Crystal  Space group  Case  Functional  Remark  Net moment [μB per atom]  measured
YPu2F8  C2/m  -  r²SCAN  -  1.00  -
FePt2(11-20) slab  P6_3/mmc, No. 194  8.6-Å-thick slab  LDA  -  1.31  -
MnNi2  Pnma, No. 62  at the lattice parameters of MnPd2  r²SCAN  -  0.10  -
Ti3Cu2Zn  P4/mmm, No. 123  -  r²SCAN+SOC  -  0.41  -
K2NiF4-type Ba2SnO4  -  -  r²SCAN+rVV10  -  0.00  -
Cr3GaCN  P-3m1, No. 164  -  r²SCAN  -  0.00  -
magnetite (Fe3O4)  Fd-3m, No. 227  external pressure of 20 GPa  PBEsol+SOC  doubtful: the run may have ended in a false, metastable or unconverged electronic or spin state  0.86  Fe3O4 (Fd-3m) at ambient pressure: saturation moment per atom 0.6 μB (0 K)
MnFe3  Pm-3n, No. 223  -  r²SCAN  -  1.19  -
BaGa3Sn  I4mm  -  r²SCAN+rVV10  -  0.00  -
příbramite (CuSbSe2)  Pnma  -  HSE06+D3  -  0.00  -
Co2PtPd  Pmmm, No. 47  at the lattice parameters of Co2PtCu  PBEsol  -  1.05  -
Co3MnSe4  Pmn2_1, No. 31  -  r²SCAN+rVV10  -  0.25  -
Ba2Gd2Co4O11  P2/m, No. 10  -  r²SCAN+U  -  0.00  -
MnZn2Ga2P4  Pbcm  -  r²SCAN+rVV10  -  0.00  -
Ca3Cu3(AsO4)4  P2_1/c, No. 14  -  r²SCAN+U  -  0.04  -
Hf4CoGa3  Pmm2  -  r²SCAN  -  0.00  -
CaFe2Si3  Cmcm, No. 63  -  r²SCAN  -  0.00  -
PdScTe3  R-3m, No. 166  -  r²SCAN+rVV10  -  0.00  -
Sc2SbTe  P63/mmc  -  r²SCAN  -  0.00  -
YTa3O9  Pmc2_1, No. 26  -  r²SCAN  -  0.00  -
Na4FeAl3O8  P1, No. 1  -  r²SCAN+U  -  0.31  -
UCoSb2  P4/nmm  -  MS0  not the ground state  0.63  -
TaNi3  P21/m  -  rev-vdW-DF2  -  0.00  -
VMnCAs  P-3m1  -  r²SCAN  -  0.00  -